DFT results

With HSEsol, we obtain for CaCs2Cl4 (I4/mmm) a total magnetic moment of 0.00 μB per formula unit. With PBEsol, we obtain for Au6CoSi (P4/mmm) a total magnetic moment of 0.00 μB per formula unit. With PBE, we obtain for Na3BiO3 (P-1) a total magnetic moment of 0.00 μB per formula unit. With r²SCAN+rVV10, we obtain for YAuSe2 (Pnma) a total magnetic moment of 0.00 μB per formula unit. With MS2, we obtain for Tl2CeP2S7 (P21/c) (remark: in its own antiferromagnetic order) a total magnetic moment of 0.00 μB per formula unit. Calculations on FeMnYb2O6 (P2_1/c) with r²SCAN (remark: the magnetic order is undecided) yield a total magnetic moment of 2.0 μB per formula unit. Calculations on CdBi8Sr3O24 (P-31m) with r²SCAN+rVV10 yield a total magnetic moment of 0.00 μB per formula unit. Calculations on Au2GdSi2 (I4/mmm) with HSE12s (remark: other calculations of this phase find no net moment) yield a total magnetic moment of 7.06 μB per formula unit. Calculations on double perovskite Ca2FeWO6 (P21/c) with r²SCAN+U yield a total magnetic moment of 0.00 μB per formula unit. With revTPSS, we obtain for Sn2V (P6_222) (remark: other calculations of this phase find no net moment) a total magnetic moment of 0.85 μB per formula unit. Calculations on GaMgF3 (Pm-3m) with r²SCAN yield a total magnetic moment of 0.00 μB per formula unit. With r²SCAN, we obtain for Al2Cu2SeS3 (C2) a total magnetic moment of 0.00 μB per formula unit. Calculations on langbeinite K2Mg2S3O12 with r²SCAN yield a total magnetic moment of 0.00 μB per formula unit. Calculations on Y2BeO4 (Pnma) with PBEsol yield a total magnetic moment of 0.00 μB per formula unit. Calculations on ClO (P-1) with r²SCAN+D4 yield a total magnetic moment of 0.00 μB per formula unit. With r²SCAN, we obtain for MnRe (Pmc2_1) a total magnetic moment of 0.00 μB per formula unit. Calculations on SrHF (P4/nmm) with r²SCAN yield a total magnetic moment of 0.00 μB per formula unit. With r²SCAN, we obtain for ThCuCsSe2S (Cmcm) a total magnetic moment of 0.00 μB per formula unit. With r²SCAN, we obtain for Na2S2O3 (Cmc2_1) a total magnetic moment of 0.00 μB per formula unit. Calculations on Hg3(BO3)2 (R-3c) with r²SCAN yield a total magnetic moment of 0.00 μB per formula unit. With PBE, we obtain for CsAcBr4 (P4/nbm) a total magnetic moment of 0.00 μB per formula unit. With r²SCAN, we obtain for Ni4As (I4/m) a total magnetic moment of 0.00 μB per formula unit. With r²SCAN, we obtain for YAsOSe2 (P2_1/m) a total magnetic moment of 0.00 μB per formula unit. With r²SCAN, we obtain for Tc2CsAs2 (I4/mmm) (remark: the magnetic order is undecided) a total magnetic moment of 1.16 μB per formula unit.